Crystal; Space group; Case; Functional; Surface ionisation energy [eV]
Ba1 Cl4 Zn1(0 0 1); Pbcn; terminated by Cl over Cl and BaZn, from the bulk band edges; HSE06; 8.68
trirutile-type MgBi2O6(0 0 1); -; 19.6 Å thick film; LAK; 6.90
ordered Sr0.5Ca0.5O2(1 0 0); C2; terminated by O over half a plane of O and SrCa, from the bulk band edges; HSE06; 7.66
La1 N5 Si3(0 0 1); P212121; terminated by N over LaSiN, from the bulk band edges; HSE06; 5.74